First-principles data

Within SCAN, RbKNaSb (P-3m1) is found to have a volume of the unit cell of 313.6 Å³, a number of atoms in the cell of 8 and a volume per atom of 39.20 Å³.
VPt2S6 (C2/m) was studied in HSE06+D3(BJ), where its conventional cell volume equals 328.7 Å³, its number of formula units Z equals 2 and its volume per atom equals 18.26 Å³.
Within GGA-PBE, hexagonal Nb3Mo2N6 (No. 187) is found to have a volume of the conventional unit cell (11 atoms) of 114.7 Å³.
Within r²SCAN, trigonal Fe5Co6Al (No. 164) is found to have a unit cell volume (Z = 1) of 137.4 Å³.
Within rev-vdW-DF2, TiPtS4 (P-3m1) is found to have a cell volume (Z = 2) of 226.6 Å³.
monoclinic EuBi17Sb6Se35Br (No. 6) was studied in r2SCAN+rVV10, where its conventional cell volume equals 1767 Å³, its number of formula units Z equals 1 and its volume per atom equals 29.45 Å³.
Within r²SCAN, Al2AsBi (C222) is found to have a volume of the unit cell of 650.5 Å³ and a number of atoms in the cell of 24.
cubic PbTaO3 (No. 221) was studied in LDA, where its unit cell volume equals 64.47 Å³ and its number of atoms in the cell equals 5.
tetragonal K2PtF4 (No. 123) was studied in r²SCAN, where its unit cell volume (Z = 1) equals 127.3 Å³ and its volume per atom equals 18.19 Å³.
Y2LuAuZn2 (P-3m1) was studied in LDA+U, where its cell volume V (Z = 1) equals 124.8 Å³.
rhombohedral Zn8In7BP8S8 (No. 160) was studied in B3LYP, where its cell volume V (hexagonal axes, 96 atoms) equals 2197 Å³ and its volume per atom equals 22.89 Å³.
Zr2TiHfN4 (P3m1) was studied in r²SCAN, where its volume of the unit cell equals 90.66 Å³ and its number of formula units Z equals 1.
monoclinic nickel metavanadate (No. 15) was studied in r2SCAN+U, where its unit-cell volume (Z = 4) equals 472.0 Å³.
Within r²SCAN, SrPF (Cmcm) is found to have a unit cell volume (12 atoms) of 230.3 Å³.
monoclinic Ta3NbSn (No. 15) was studied in r²SCAN, where its cell volume equals 747.2 Å³, its number of atoms in the cell equals 40 and its volume per atom equals 18.68 Å³.
Within GGA-PBEsol, Ru2CSi (P21) is found to have a cell volume V (8 atoms) of 94.91 Å³ and a volume per atom of 11.86 Å³.
Within PET-OMat-S (machine-learned potential), Sn3Si11 (I-4m2) is found to have a unit cell volume (28 atoms) of 652.5 Å³.
Within r²SCAN, triclinic copper(II) tantalate (No. 2) is found to have a unit cell volume of 111.7 Å³, a number of formula units Z of 1 and a volume per atom of 12.41 Å³.
Within r²SCAN, MgInSiN3 (C2221) is found to have a volume of the unit cell (Z = 4) of 289.4 Å³.
monoclinic Al2F3 (No. 12) was studied in GGA-PBEsol (remark: doubtful: two programs disagree under PBEsol), where its volume of the conventional unit cell equals 343.9 Å³, its number of atoms in the cell equals 20 and its volume per atom equals 17.20 Å³.
CsRb3Te4 (Pm) was studied in PET-OMAD-S (machine-learned potential), where its volume of the unit cell (8 atoms) equals 312.4 Å³ and its volume per atom equals 39.04 Å³.
tetragonal CaNiGeSi2 (No. 107) was studied in optB88-vdW, where its unit cell volume (10 atoms) equals 170.7 Å³.
Within r²SCAN, NiAs-type IrSn (P63/mmc) is found to have a unit cell volume (4 atoms) of 77.93 Å³.
cubic dizirconium carbide was studied in r²SCAN, where its conventional cell volume equals 838.1 Å³ and its number of atoms in the cell equals 48.
Within GGA-PBEsol, tetragonal Sr2PtAuN (No. 123) is found to have a unit-cell volume (5 atoms) of 108.1 Å³.
Within GAM, tetragonal MgHfZn2 (No. 123) is found to have a cell volume of 72.68 Å³, a number of atoms in the cell of 4 and a volume per atom of 18.17 Å³.
Within HSE, monoclinic Ca2O5I (No. 5) is found to have a cell volume of 256.4 Å³, a number of atoms in the cell of 16 and a volume per atom of 16.03 Å³.
monoclinic Fe4VSe5 (No. 11) was studied in r2SCAN+rVV10, where its unit cell volume (80 atoms) equals 1632 Å³.
rock-salt tantalum carbide was studied in GGA-PBE, where its volume of the conventional unit cell equals 89.82 Å³ and its number of atoms in the cell equals 8.
monoclinic Ag2Cu2O2(SeO3) (No. 11) was studied in r2SCAN+rVV10, where its cell volume (Z = 2) equals 285.4 Å³.
Within r2SCAN+U, Mn5Cl12 (P-1) is found to have a conventional cell volume of 391.9 Å³ and a number of formula units Z of 1.
Within r²SCAN, LaMn2AlGaGe (P4mm) (remark: doubtful: it relaxed to a cell whose proportions differ from the given one's by over 8%) is found to have a unit cell volume of 122.0 Å³, a number of formula units Z of 1 and a volume per atom of 20.34 Å³.